{"compound": "copper vanadium selenide Cu3VSe4", "space_group": "P-43m", "system": "started as P-43m", "method": "HSE06 hybrid DFT", "calculated electronic band gap [eV]": 1.76}